CrCuKSSe2 in P2_1/m; r²SCAN; electrons per atom (filled shells, Se 4p): 4.8; band centre from the Fermi level (filled shells, Se 4p): -2.74 eV; electrons per atom (filled shells, S 3p): 4.7; band centre from the Fermi level (filled shells, S 3p): -2.78 eV
NaPa2UO8 in F222; r²SCAN; electrons per atom (filled shells, U 5f): 2.6; band centre from the valence band top (filled shells, U 5f): -2.25 eV; electrons per atom (filled shells, O 2p): 4.6; band centre from the valence band top (filled shells, O 2p): -3.83 eV
Ca2Sn9Y in P4/mmm; r²SCAN; electrons per atom (filled shells, Y 4d): 2.2; band centre from the Fermi level (filled shells, Y 4d): -2.91 eV; electrons per atom (filled shells, Sn 5s): 1.6; band centre from the Fermi level (filled shells, Sn 5s): -7.06 eV; electrons per atom (filled shells, Sn 5p): 2.7; band centre from the Fermi level (filled shells, Sn 5p): -3.11 eV
Au4InLa in F-43m; r²SCAN; electrons per atom (filled shells, In 5s): 1.4; band centre from the Fermi level (filled shells, In 5s): -5.37 eV; electrons per atom (filled shells, In 5p): 2.4; band centre from the Fermi level (filled shells, In 5p): -2.54 eV
Hf4ZnGeC2 in P-6m2; r²SCAN; electrons per atom (filled shells, Ge 4p): 2.8; band centre from the Fermi level (filled shells, Ge 4p): -3.02 eV; electrons per atom (filled shells, C 2p): 3.3; band centre from the Fermi level (filled shells, C 2p): -3.61 eV
IrPt5 in Cmmm; r²SCAN; electrons per atom (filled shells, Ir 5d): 7.9; band centre from the Fermi level (filled shells, Ir 5d): -3.23 eV; electrons per atom (filled shells, Pt 5d): 8.9; band centre from the Fermi level (filled shells, Pt 5d): -3.65 eV
CeK4La3Te8 in R-3m; r²SCAN+rVV10; electrons per atom (filled shells, Ce 4f): 1.2; band centre from the valence band top (filled shells, Ce 4f): -0.16 eV; electrons per atom (filled shells, Te 5s): 1.7; band centre from the valence band top (filled shells, Te 5s): -10.38 eV; electrons per atom (filled shells, Te 5p): 4.8; band centre from the valence band top (filled shells, Te 5p): -1.98 eV
Br4InNa in P2_12_12_1; r²SCAN+rVV10; electrons per atom (filled shells, In 5s): 0.9; band centre from the valence band top (filled shells, In 5s): -5.62 eV; electrons per atom (filled shells, In 5p): 1.5; electrons per atom (filled shells, Br 4p): 5.4; band centre from the valence band top (filled shells, Br 4p): -1.26 eV
CuGaZn2 in Cmcm; r²SCAN; electrons per atom (filled shells, Ga 4p): 3.1; band centre from the Fermi level (filled shells, Ga 4p): -4.11 eV
C12H9ClN4O3 in Cc; r²SCAN+rVV10; electrons per atom (filled shells, N 2p): 3.1; band centre from the valence band top (filled shells, N 2p): -5.76 eV; electrons per atom (filled shells, Cl 3p): 5.1; band centre from the valence band top (filled shells, Cl 3p): -3.48 eV
Au2HfIn3IrZr2 in Amm2; r²SCAN; electrons per atom (filled shells, Hf 5d): 2.9; band centre from the Fermi level (filled shells, Hf 5d): -2.31 eV; electrons per atom (filled shells, Zr 4d): 3.0; band centre from the Fermi level (filled shells, Zr 4d): -2.02 eV; electrons per atom (filled shells, Ir 5d): 8.0; band centre from the Fermi level (filled shells, Ir 5d): -2.86 eV
Ca5Ga6Mg in Immm; r²SCAN; electrons per atom (filled shells, Ga 4s): 1.5; band centre from the Fermi level (filled shells, Ga 4s): -5.90 eV; electrons per atom (filled shells, Ga 4p): 2.7; band centre from the Fermi level (filled shells, Ga 4p): -1.84 eV
Ge6La3Pt4 in P2_1/m; r²SCAN; electrons per atom (filled shells, La 5d): 2.2; band centre from the Fermi level (filled shells, La 5d): -2.90 eV; electrons per atom (filled shells, La 4f): 0.2; band centre from the Fermi level (filled shells, La 4f): -2.00 eV; electrons per atom (filled shells, Pt 5d): 8.9; band centre from the Fermi level (filled shells, Pt 5d): -3.99 eV
Ti2Nb4Ga3C3 in C2/c; r²SCAN; electrons per atom (filled shells, Ti 3d): 2.8; band centre from the Fermi level (filled shells, Ti 3d): -2.57 eV; electrons per atom (filled shells, Nb 4d): 4.1; band centre from the Fermi level (filled shells, Nb 4d): -3.23 eV; electrons per atom (filled shells, Ga 4s): 1.2; band centre from the Fermi level (filled shells, Ga 4s): -6.35 eV
B2GeTa5 in I4/mcm; r²SCAN; electrons per atom (filled shells, B 2p): 2.6; band centre from the Fermi level (filled shells, B 2p): -3.50 eV
Ag2Cl6CsSb in R3; r²SCAN+rVV10; electrons per atom (filled shells, Cs 5p): 6.0; band centre from the valence band top (filled shells, Cs 5p): -7.34 eV; electrons per atom (filled shells, Ag 4d): 9.9; band centre from the valence band top (filled shells, Ag 4d): -1.94 eV; electrons per atom (filled shells, Sb 5s): 1.9; band centre from the valence band top (filled shells, Sb 5s): -7.76 eV
Nb6Te8Zn in P-3; r²SCAN; electrons per atom (filled shells, Zn 3d): 10; band centre from the Fermi level (filled shells, Zn 3d): -6.52 eV; electrons per atom (filled shells, Nb 4d): 4.4; band centre from the Fermi level (filled shells, Nb 4d): -2.30 eV; electrons per atom (filled shells, Te 5s): 1.7; band centre from the Fermi level (filled shells, Te 5s): -11.82 eV
Ca8InRh2 in C2; r²SCAN; electrons per atom (filled shells, Rh 4d): 9.1; band centre from the Fermi level (filled shells, Rh 4d): -1.80 eV; electrons per atom (filled shells, In 5s): 1.7; band centre from the Fermi level (filled shells, In 5s): -5.38 eV; electrons per atom (filled shells, In 5p): 3.5; band centre from the Fermi level (filled shells, In 5p): -1.27 eV
Cs2SrTa6Cl18 in R-3; r²SCAN+rVV10; electrons per atom (filled shells, Cs 5p): 6.0; band centre from the valence band top (filled shells, Cs 5p): -8.58 eV; electrons per atom (filled shells, Ta 5d): 3.5; band centre from the valence band top (filled shells, Ta 5d): -3.19 eV; electrons per atom (filled shells, Cl 3p): 5.4; band centre from the valence band top (filled shells, Cl 3p): -4.54 eV
At3FeO9 in P6_3; r²SCAN; electrons per atom (filled shells, Fe 3d): 5.7; band centre from the valence band top (filled shells, Fe 3d): -4.25 eV; electrons per atom (filled shells, At 6p): 2.0; band centre from the valence band top (filled shells, At 6p): -5.62 eV; electrons per atom (filled shells, O 2p): 4.9; band centre from the valence band top (filled shells, O 2p): -2.94 eV
InPuCl5 in P1; r²SCAN+U; electrons per atom (filled shells, Cl 3p): 5.4; band centre from the valence band top (filled shells, Cl 3p): -2.64 eV
NaAgZnF4 in Imma; r²SCAN; electrons per atom (filled shells, Ag 4d): 9.9; band centre from the valence band top (filled shells, Ag 4d): -0.70 eV; electrons per atom (filled shells, Zn 3d): 10; band centre from the valence band top (filled shells, Zn 3d): -4.07 eV; electrons per atom (filled shells, F 2p): 5.8; band centre from the valence band top (filled shells, F 2p): -3.58 eV
MoPt2-type Pt2W; r²SCAN; electrons per atom (filled shells, W 5d): 4.9; band centre from the Fermi level (filled shells, W 5d): -3.46 eV; electrons per atom (filled shells, Pt 5d): 8.8; band centre from the Fermi level (filled shells, Pt 5d): -4.29 eV
InSr2Zn3 in Cm; r²SCAN; electrons per atom (filled shells, Zn 3d): 10; band centre from the Fermi level (filled shells, Zn 3d): -7.22 eV; electrons per atom (filled shells, In 5s): 1.6; band centre from the Fermi level (filled shells, In 5s): -5.39 eV; electrons per atom (filled shells, In 5p): 3.6; band centre from the Fermi level (filled shells, In 5p): -1.66 eV
Ag2Au2In in C2/c; r²SCAN; electrons per atom (filled shells, In 5p): 2.5; band centre from the Fermi level (filled shells, In 5p): -3.78 eV
O6RbSbW in Ima2; r²SCAN; electrons per atom (filled shells, Rb 4p): 6.0; band centre from the valence band top (filled shells, Rb 4p): -8.68 eV; electrons per atom (filled shells, W 5d): 3.1; band centre from the valence band top (filled shells, W 5d): -4.23 eV; electrons per atom (filled shells, Sb 5s): 0.6; band centre from the valence band top (filled shells, Sb 5s): -8.10 eV
C12H8N4NiO2 in P21/c; r²SCAN+rVV10; electrons per atom (filled shells, N 2p): 3.3; band centre from the valence band top (filled shells, N 2p): -4.90 eV; electrons per atom (filled shells, H 1s): 0.6; band centre from the valence band top (filled shells, H 1s): -6.72 eV
La3Pd4Pt2Si6 in P4mm; r²SCAN; electrons per atom (filled shells, La 5d): 2.2; band centre from the Fermi level (filled shells, La 5d): -2.75 eV; electrons per atom (filled shells, La 4f): 0.2; band centre from the Fermi level (filled shells, La 4f): -2.22 eV; electrons per atom (filled shells, Pd 4d): 9.2; band centre from the Fermi level (filled shells, Pd 4d): -3.84 eV
AuBr4Cu in C2/c; r²SCAN+rVV10; electrons per atom (filled shells, Cu 3d): 9.7; band centre from the valence band top (filled shells, Cu 3d): -1.02 eV; electrons per atom (filled shells, Au 5d): 9.3; band centre from the valence band top (filled shells, Au 5d): -4.39 eV; electrons per atom (filled shells, Br 4p): 5.3; band centre from the valence band top (filled shells, Br 4p): -2.94 eV
CsBa2UO5 in Immm; r²SCAN+U; electrons per atom (filled shells, U 5f): 2.6; band centre from the valence band top (filled shells, U 5f): -1.51 eV; electrons per atom (filled shells, O 2p): 4.9; band centre from the valence band top (filled shells, O 2p): -2.63 eV
AsGeIr2La in P4/nmm; r²SCAN; electrons per atom (filled shells, La 5d): 2.2; band centre from the Fermi level (filled shells, La 5d): -3.02 eV; electrons per atom (filled shells, La 4f): 0.2; band centre from the Fermi level (filled shells, La 4f): -2.06 eV; electrons per atom (filled shells, Ir 5d): 8.0; band centre from the Fermi level (filled shells, Ir 5d): -3.14 eV
Sn2Sr2Zn in C2/m; r²SCAN; electrons per atom (filled shells, Zn 3d): 10; band centre from the Fermi level (filled shells, Zn 3d): -7.76 eV; electrons per atom (filled shells, Sn 5s): 1.7; band centre from the Fermi level (filled shells, Sn 5s): -7.55 eV; electrons per atom (filled shells, Sn 5p): 3.8; band centre from the Fermi level (filled shells, Sn 5p): -2.27 eV